According to PBE, Sc2InN3 (P3m1) has a unit-cell volume of 90.94 Å³, a number of atoms in the cell of 6 and a volume per atom of 15.16 Å³. According to r2SCAN+rVV10, Tl₂FeGaSe₄ (I4̄2m) has a unit-cell volume of 409.4 Å³, a number of formula units Z of 2 and a volume per atom of 25.59 Å³. According to rVV10, AsP3 (P-3m1) has a unit-cell volume of 178.3 Å³, a number of formula units Z of 2 and a volume per atom of 22.28 Å³. According to PET-OMAD-S (machine-learned potential), NaBeAs (P6₃/mmc) has a unit-cell volume of 111.5 Å³ and a number of formula units Z of 2. At the PET-OMat-S+D3(BJ) (machine-learned potential) level, ordered W₀.₅Mo₀.₅S₁.₅Se₀.₅ (P3m1) shows a unit-cell volume of 108.6 Å³ and a number of atoms in the cell of 6. At the SevenNet-l3i5 (machine-learned potential) level, MnPt₂PdCo₂ (P4mm) shows a unit-cell volume (6 atoms) of 79.33 Å³. At the r2SCAN+rVV10 level, ordered AlAs₀.₅P₀.₅ (P4̄m2) shows a unit-cell volume of 86.16 Å³ and a number of atoms in the cell of 4. At the PBEsol level, Nd₂NiIn (Cmcm) shows a unit-cell volume of 393.4 Å³, a number of atoms in the cell of 16 and a volume per atom of 24.59 Å³. At the r2SCAN level, Ba₂ScO₃F (I4mm) shows a unit-cell volume of 232.7 Å³ and a number of formula units Z of 2. According to PBEsol, ReO3-type AlF₃ has a unit-cell volume of 46.97 Å³, a number of formula units Z of 1 and a volume per atom of 11.74 Å³. According to LDA, AgCuNiIn (F4̄3m) has a unit-cell volume of 226.8 Å³ and a number of atoms in the cell of 16. At the r2SCAN level, ordered Sn₀.₅Ge₀.₂₅Si₀.₂₅ (R3m) shows a unit-cell volume (hexagonal axes) of 337.2 Å³ and a number of atoms in the cell of 12. At the r2SCAN level, ScTe (Fm3̄m) shows a unit-cell volume of 203.9 Å³, a number of formula units Z of 4 and a volume per atom of 25.49 Å³. At the AM05 level, zinc-blende CuF shows a unit-cell volume of 110.0 Å³ and a number of formula units Z of 4. At the r2SCAN level, La₈Sn₅P (I4̄) shows a unit-cell volume (28 atoms) of 917.6 Å³. At the PBE level, Na5LiF6 (C2/m) shows a unit-cell volume of 292.9 Å³ and a number of atoms in the cell of 24. At the HSE12 level, V₈MoW₃Ni₄ (I4/mmm) (remark: doubtful: the cells may be in different spin or electronic states, so their differences needn't come from the stated change) shows a unit-cell volume of 418.8 Å³ and a number of formula units Z of 2. According to SevenNet-0 (machine-learned potential), MnCuInAl (P4mm) has a unit-cell volume of 60.60 Å³, a number of atoms in the cell of 4 and a volume per atom of 15.15 Å³. According to MACE-MPA-0 (machine-learned potential), Sn₂SiGeO₈ (Imm2) has a unit-cell volume of 257.5 Å³, a number of formula units Z of 2 and a volume per atom of 10.73 Å³. According to r2SCAN, V₂Ni₉Pd (P4/mmm) has a unit-cell volume (12 atoms) of 133.3 Å³. At the r2SCAN-L level, VFeCoSi (F-43m) shows a unit-cell volume (16 atoms) of 178.4 Å³. According to PBE, CdS (P63mc) has a unit-cell volume of 424.6 Å³ and a number of formula units Z of 8. At the PBEsol level, PbSi2N4 (P21/m) shows a unit-cell volume (Z = 2) of 181.4 Å³. According to PBEsol, AsSbSeTe₂ (Imm2) has a unit-cell volume of 532.9 Å³ and a number of formula units Z of 4.